La3RhPd2InSn2 in Amm2 was studied in DFT (r2SCAN), where its real part of the relative permittivity at 633 nm equals 2.5 and its optical dielectric constant (imaginary part, 633 nm) equals 18.
Hf4VN4 in No. 87 was studied in DFT (r2SCAN), where its formation energy equals -1.6 eV/atom.
Within r2SCAN+U, CrV2O7 in No. 205 is found to have a crystal density of 2.97 g/cm3.
ScZr2TiN4 in No. 10 was studied in DFT (r2SCAN), where its 3d-projected electron count per Sc site in the occupied bands equals 1.5, its EF-referenced center of mass of the occupied Sc 3d partial DOS equals -4.23 eV, its 4d-projected electron count per Zr site in the occupied bands equals 2.4, its EF-referenced center of mass of the occupied Zr 4d partial DOS equals -4.45 eV, its 3d-projected electron count per Ti site in the occupied bands equals 2.4 and its EF-referenced center of mass of the occupied Ti 3d partial DOS equals -3.56 eV.
Within r2SCAN with hybrid band edges, amorphous Al0.9Pr0.1O1.5 on GaN (remark: a learned potential made the glass; this method failed a lab check: barrier for electrons; 4f levels left out) is found to have a ΔEc (Al0.9Pr0.1O1.5 relative to GaN) of 2.643 eV.
A neutral oxygen monovacancy (VO) in beryllium aluminum oxide (BeAl2O4) in No. 227 was studied in hybrid DFT (HSE06), where its M_tot(with vacancy) − M_tot(pristine) equals 0.00 Bohr magnetons.
Within r2SCAN shifted to the HSE06 gap, KCrP2S7 in No. 5 is found to have a RI (λ = 589 nm, ⊥ ab plane) of 2.23, a nb(589 nm) of 2.41 and a real part of the refractive index for E ∥ a at 589 nm of 2.46.
MgNi3H6 in No. 166 was studied in DFT (r2SCAN), where its mass loss as H2 in the first decomposition step equals 1.46 %.